Computed values

| compound | space group | method | remark | result |
|---|---|---|---|---|
| TiCrSi₂C₄ | P3m1 | r²SCAN | another spin order may be lower | net moment 2.0 μB per formula unit |
| Hf₂Cd₃O₇ | Cmc2₁ | r²SCAN | - | total magnetic moment per formula unit 0.00 μB |
| Fe₃O₄ | Fd-3m | TPSS | not the ground state | total spin moment per formula unit 6.00 μB |
| Mn₂Y₂Te₅ | R-3m | r2SCAN+rVV10 | - | magnetic moment 0.00 μB/formula unit |
| TiThYRbO₆ | P4/nmm | r2SCAN+rVV10 | - | total magnetic moment per formula unit 0.00 μB |
| Ru₂SrBaO₆ | Amm2 | PBE | another spin order may be lower | magnetic moment 0.87 μB/formula unit |
| AgNiCo₃Nb | R3m | PBEsol | another spin order may be lower | magnetic moment per formula unit 2.29 μB |
| OsRuSrO₆ | P312 | r²SCAN | - | magnetic moment 0.00 μB/formula unit |
| ThPd₆LaSe₄S₄ | P2/m | r²SCAN | - | magnetic moment per formula unit 0.00 μB |
| TlKSe | Pbcm | r2SCAN+rVV10 | - | net magnetic moment per formula unit 0.00 μB |
| IrIn₂O₆ | P312 | r²SCAN | - | total spin moment 0.00 μB/formula unit |
| Zn₁₆GeSi₇O₃₂ | Cm | r2SCANh | - | total spin moment per formula unit 0.00 μB |
| MnInP₂O₈ | C2/m | r2SCAN+U | - | magnetic moment per formula unit 0.00 μB |
| NiZnSb₂F₁₆ | P2₁/c | r2SCAN+rVV10 | - | net moment 0.00 μB/formula unit |
| Cd₂Ti₂NaC | P6₃/mmc | r²SCAN | - | total magnetic moment 0.00 μB per formula unit |
| Mn₃WB₄ | Pm | r²SCAN | - | magnetic moment 7.18 μB per formula unit |
| Zn2(OH)3Cl | Pnma | r2SCAN+rVV10 | - | magnetic moment 0.00 μB per formula unit |
| Si₂S | Cmcm | HSE06+D3 | - | net magnetic moment 0.00 μB per formula unit |
| VInO₃ | Pnma | PBEsol | other calculations of this phase find no net moment | net magnetic moment 1.95 μB/formula unit |
| SmTeF | P4/nmm | PBEsol+SOC | other calculations of this phase find no net moment | magnetic moment 5.24 μB per formula unit |
| Sc₂SiTe | I4₁/amd | r²SCAN | - | magnetic moment 0.00 μB per formula unit |
| Ga₄GeSiS₄ | P3m1 | r2SCAN+D4 | - | net magnetic moment 0.00 μB per formula unit |
| BaI₃Br₃ | Fmm2 | r2SCAN+rVV10 | - | net magnetic moment per formula unit 0.00 μB |
| Li8AlN | P3m1 | r²SCAN | - | net magnetic moment 0.00 μB per formula unit |